Pt4Si (#129)
functional: r2SCAN
net magnetic moment μ: 0.00 Bohr magnetons per atom

Mg3Ni4In (#123)
functional: r2SCAN
interband part of Im ε(ω) at a photon energy of 0.5 eV: 50
interband part of Im ε(ω) at a photon energy of 0.75 eV: 24
interband part of Im ε(ω) at a photon energy of 1 eV: 18
interband part of Im ε(ω) at a photon energy of 1.25 eV: 16
interband part of Im ε(ω) at a photon energy of 1.5 eV: 15
interband part of Im ε(ω) at a photon energy of 2 eV: 10

Ca4TaN4 (P-1)
functional: r2SCAN
elastic stiffness constant C44: 29.5 GPa
elastic stiffness constant C55: 44.1 GPa
elastic stiffness constant C66: 47.4 GPa
elastic stiffness constant C14: -5.7 GPa
elastic stiffness constant C15: 6.4 GPa
elastic stiffness constant C16: -10.6 GPa

Hg2PaCl5 (I4/mmm)
functional: r²SCAN+rVV10
Pa spin moment magnitude (with SOC): 0.42 μ_B
net μ_spin (SOC): 0.45 μB per formula unit

NiSnPd3Al (#187)
functional: HSE06
theoretical Eg: 0.00 eV

CsRbAgBi (#38)
functional: PBEsol
electron band mass: 0.18 m_e

LaV0.875Ti0.125O3 (Pnma), random alloy
functional: r²SCAN+U
ΔEf: -3.31 eV atom⁻¹

YZr2N3 (#164)
functional: r2SCAN
lowest optical phonon frequency at Γ (imaginary shown as negative): 138.9 cm-1

CrSnO4 (C2/m)
functional: r²SCAN+U
bulk modulus B: 213 GPa

Nb4SnC2S (#187)
functional: r2SCAN
abs. cross section per particle volume (small sphere in water, 400–700 nm): 18 μm²/μm³
abs. cross section per particle volume (small sphere in water, 700–1350 nm): 4.0 μm²/μm³

CrV2(PO4)3 (C2/c)
functional: r²SCAN+U
bulk modulus B: 160 GPa

MnCu4Ga (Cmmm)
functional: r2SCAN
slope of ln(magnetic moment) vs. ln(volume): 0.42
bulk modulus B: 139 GPa

C15 YFe2 (Fd-3m)
functional: r2SCAN
avg. on-site spring constant k of Y: 117 N/m
avg. on-site spring constant k of Fe: 92 N/m

Pt2CuIn(1 0 0) surface (#139), t_film = 6.0 Å
functional: HSE06
theoretical Eg: 0.00 eV

Sr2LiO2Br (#166)
functional: r²SCAN+D4
ΔEf: -2.58 eV atom⁻¹

CdFeCr4S8 (#216)
functional: r2SCAN
VB effective density of states at room temperature: 2.6e+20 per cm³
ΔE to next VB (same spin): 0.81 eV
energy separation between the spin-up and spin-down valence-band maxima: 0.66 eV

CaNiF6 (#148)
functional: HSE06
theoretical Eg: 4.34 eV

Ca6S5 (#12)
functional: HSE06
theoretical Eg: 0.90 eV

Bi5SbSe3Te6 (#8), ultrathin sheet, 2 ML
functional: r²SCAN+D3(BJ)
cleaving energy: 0.30 J/m^2

Ca2BeAsP (C2/m)
functional: HSE06
theoretical minimum direct band gap: 1.62 eV

Mg4MnN4 (#2)
functional: r2SCAN
closest Mn–N contact distance: 1.82 Å
closest Mg–N contact distance: 2.06 Å

ordered Ge0.25Si0.75 (#115)
functional: r²SCAN with spin–orbit coupling
remark: The undoped crystal's own electrons and holes change the coefficient by 10 μV/K or more up to 10¹⁸ per cm³ at 600 K and up to 10¹⁹ at 900 K, and the second set's often at heavier doping and lower temperature too. Those values hang on the gap, and on giving electrons and holes the same relaxation time. r2SCAN usually makes a gap too narrow. HSE06 gives these bands a gap of 0.89 eV
intrinsic thermopower at room temperature: 69 μV K⁻¹
intrinsic thermopower at 600 K: 91 μV K⁻¹
intrinsic thermopower at 900 K: 72 μV K⁻¹

ZrAgGa (#194)
functional: r2SCAN
mass density: 8.135 g/cm³
avg. NN distance rNN: 2.745 Å
unit cell dimension a: 4.505 Å
unit cell dimension c: 6.244 Å
average nearest-neighbor distance at the 3-coordinate Ag site: 2.601 Å

LaCu3P2 (#12)
functional: r2SCAN
elastic stiffness constant C11: 153 GPa
elastic stiffness constant C12: 23.3 GPa
elastic stiffness constant C13: 77.7 GPa
elastic stiffness constant C22: 179 GPa
elastic stiffness constant C23: 71.3 GPa
elastic stiffness constant C33: 153 GPa